DFT results

Cd4SSe3 (Cm); MACE-MPA-0 (machine-learned potential); unit cell volume: 467.8 Å³; number of atoms in the cell: 16
NaTl3Cl4 (Pm-3m); r²SCAN; unit cell volume: 252.2 Å³; number of formula units Z: 1
cadmium iron oxide (Cd6FeO8) (I4/mmm); r²SCAN; unit cell volume: 399.3 Å³; number of atoms in the cell: 30; volume per atom: 13.31 Å³
RbMn2AsO (I4mm); r²SCAN; unit cell volume: 208.5 Å³; number of formula units Z: 2
Ti2Au2C (R-3m); r²SCAN; unit cell volume (hexagonal axes): 220.3 Å³; number of atoms in the cell: 15; volume per atom: 14.69 Å³
EuPd2Zn2Al intermetallic (P6/mmm); PBE+U; unit cell volume: 337.5 Å³; number of formula units Z: 3
CsRbMgCd2Te4 (P212121); r2SCAN+rVV10; unit cell volume (Z = 4): 1464 Å³
lithium titanium tungsten oxide (Li2TiWO6) (R3); PET-OMat-S (machine-learned potential); unit cell volume (hexagonal axes, 30 atoms): 310.8 Å³; volume per atom: 10.36 Å³
Pd2AuCu3 (P4/mmm); PBEsol; unit cell volume (6 atoms): 80.09 Å³
strontium scandium gold oxide (Sr2ScAuO6) (Fm-3m); vdW-DF3-opt1; unit cell volume (Z = 4): 515.8 Å³
CdHg3Se3Te (R3m); HSE06; unit cell volume (hexagonal axes): 739.9 Å³; number of formula units Z: 3
LaCuAu2 intermetallic (Cmcm); PBEsol; unit cell volume: 331.1 Å³; number of formula units Z: 4